Computed values

r²SCAN run on Mn2Pd3CuIn2 (No. 160) finished: states at the Fermi level = 0.33 per eV per atom
r²SCAN run on Sc4ZrNi5 (No. 123) finished: states at the Fermi level = 0.73 per eV per atom
r²SCAN run on La8IrAg2 (No. 12) finished: states at the Fermi level = 1.04 per eV per atom
r²SCAN run on MgSc5N6 (No. 12) finished: states at the Fermi level = 0.26 per eV per atom